Computed values

| crystal | symmetry | method | remark | result |
|---|---|---|---|---|
| AgCuAl2O4 | P-6m2, no. 187 | r2SCAN with spin–orbit coupling | The undoped crystal's own electrons and holes change the coefficient by 10 μV/K or more up to 10¹⁸ per cm³ at 900 K, and the second set's often at heavier doping and lower temperature too. Those values hang on the gap, and on giving electrons and holes the same relaxation time. r2SCAN usually makes a gap too narrow. HSE06 gives these bands a gap of 2.34 eV | σaa/τ at zero doping and T = 900 K 0.0060 ×10¹⁸ per Ω m s; σcc/τ at zero doping and T = 900 K 0.0088 ×10¹⁸ per Ω m s |
| Sr2SnTe2S2 | P21/m, no. 11 | HSE06 with spin–orbit coupling | - | electrical conductivity per relaxation time σ/τ of the undoped material at 600 K 0.00093 ×10¹⁸ per Ω m s; electrical conductivity per relaxation time σ/τ of the undoped material at 900 K 0.029 ×10¹⁸ per Ω m s |
| NbTe4 | P4/mcc | HSE06 with spin–orbit coupling | - | σaa/τ at zero doping and T = 300 K 76 ×10¹⁸ per Ω m s; σaa/τ at zero doping and T = 600 K 76 ×10¹⁸ per Ω m s; σaa/τ at zero doping and T = 900 K 75 ×10¹⁸ per Ω m s; σcc/τ at zero doping and T = 300 K 220 ×10¹⁸ per Ω m s; σcc/τ at zero doping and T = 600 K 220 ×10¹⁸ per Ω m s; σcc/τ at zero doping and T = 900 K 210 ×10¹⁸ per Ω m s |
| Li5Pt2H9 | I4/mcm, no. 140 | r2SCAN with spin–orbit coupling | The undoped crystal's own electrons and holes change the coefficient by 10 μV/K or more up to 10¹⁹ per cm³ at 300 K, up to 10²⁰ at 600 K and up to 10²⁰ at 900 K, and the second set's often at heavier doping and lower temperature too. Those values, of which some even have their sign reversed, hang on the gap, and on giving electrons and holes the same relaxation time. r2SCAN usually makes a gap too narrow. HSE06 gives these bands a gap of 0.78 eV | σaa/τ at zero doping and T = 300 K 0.053 ×10¹⁸ per Ω m s; σaa/τ at zero doping and T = 600 K 0.69 ×10¹⁸ per Ω m s; σaa/τ at zero doping and T = 900 K 2.0 ×10¹⁸ per Ω m s; σcc/τ at zero doping and T = 300 K 0.11 ×10¹⁸ per Ω m s; σcc/τ at zero doping and T = 600 K 1.3 ×10¹⁸ per Ω m s; σcc/τ at zero doping and T = 900 K 3.7 ×10¹⁸ per Ω m s |
| Zr2Ni2AlBi | I-42d, no. 122 | r2SCAN with spin–orbit coupling | The undoped crystal's own electrons and holes change the coefficient by 10 μV/K or more up to 10¹⁹ per cm³ at 600 K and up to 10²⁰ at 900 K, and the second set's often at heavier doping and lower temperature too. Those values, of which some even have their sign reversed, hang on the gap, and on giving electrons and holes the same relaxation time. HSE06 gives these bands a gap of 0.68 eV | electrical conductivity per relaxation time σ/τ of the undoped material at 600 K 0.026 ×10¹⁸ per Ω m s; electrical conductivity per relaxation time σ/τ of the undoped material at 900 K 0.43 ×10¹⁸ per Ω m s |
| SrAl2H2 | P-3m1, no. 164 | HSE06 with spin–orbit coupling | - | electrical conductivity per relaxation time σ/τ of the undoped material at room temperature 21 ×10¹⁸ per Ω m s; electrical conductivity per relaxation time σ/τ of the undoped material at 600 K 24 ×10¹⁸ per Ω m s; electrical conductivity per relaxation time σ/τ of the undoped material at 900 K 28 ×10¹⁸ per Ω m s |
| skippenite (Bi2TeSe2) | - | HSE06 with spin–orbit coupling | - | electrical conductivity per relaxation time σ/τ of the undoped material at room temperature 0.034 ×10¹⁸ per Ω m s; electrical conductivity per relaxation time σ/τ of the undoped material at 600 K 0.66 ×10¹⁸ per Ω m s; electrical conductivity per relaxation time σ/τ of the undoped material at 900 K 2.2 ×10¹⁸ per Ω m s |
| chalcopyrite ZnSiAs2 | I-42d | HSE06 with spin–orbit coupling | - | σaa/τ at zero doping and T = 900 K 0.00019 ×10¹⁸ per Ω m s; σcc/τ at zero doping and T = 900 K 0.00019 ×10¹⁸ per Ω m s |
| AgHg2AlSe4 | I-42m, no. 121 | r2SCAN with spin–orbit coupling | The undoped crystal's own electrons and holes change the coefficient by 10 μV/K or more up to 10¹⁹ per cm³ at 600 K and up to 10²⁰ at 900 K, and the second set's often at heavier doping and lower temperature too. Those values, of which some even have their sign reversed, hang on the gap, and on giving electrons and holes the same relaxation time. r2SCAN usually makes a gap too narrow. HSE06 gives these bands a gap of 0.93 eV | σaa/τ at zero doping and T = 300 K 0.00080 ×10¹⁸ per Ω m s; σaa/τ at zero doping and T = 600 K 0.12 ×10¹⁸ per Ω m s; σaa/τ at zero doping and T = 900 K 0.77 ×10¹⁸ per Ω m s; σcc/τ at zero doping and T = 300 K 0.00079 ×10¹⁸ per Ω m s; σcc/τ at zero doping and T = 600 K 0.12 ×10¹⁸ per Ω m s; σcc/τ at zero doping and T = 900 K 0.74 ×10¹⁸ per Ω m s |
| SmMgTl | P-62m, no. 189 | HSE06 | - | electrical conductivity per relaxation time σ/τ of the undoped material at room temperature 39 ×10¹⁸ per Ω m s; electrical conductivity per relaxation time σ/τ of the undoped material at 600 K 39 ×10¹⁸ per Ω m s; electrical conductivity per relaxation time σ/τ of the undoped material at 900 K 41 ×10¹⁸ per Ω m s |
| GaAlP2 | R3m | r2SCAN with spin–orbit coupling | - | electrical conductivity per relaxation time σ/τ of the undoped material at 900 K 0.00015 ×10¹⁸ per Ω m s |
| ZnGaAlTe3Se | P1, no. 1 | HSE06 with spin–orbit coupling | - | electrical conductivity per relaxation time σ/τ of the undoped material at 900 K 2.9e-05 ×10¹⁸ per Ω m s |